1. hexagonal Cr4Al2SiC (P-6m2), 6 GPa: PBEsol+DMFT electronic heat capacity coefficient γ 33.320 mJ/(mol K²)